Task: estimate the r2SCAN+U+rVV10 shifted to the HSE06 gap result for CoInCl₆ (C2).
Answer: refractive index at 589 nm for light polarized nearly perpendicular to the ab plane 2.02, principal refractive index at 589 nm (6° from a) 2.08 and refractive index along the b axis at 589 nm 2.08

Task: estimate the r2SCAN+rVV10 shifted to the HSE06 gap result for Cs₂SnIBr₃ (I4mm).
Answer: index of refraction at 589 nm for light polarized perpendicular to the c-axis 2.22 and refractive index at 589 nm for light polarized along c 2.09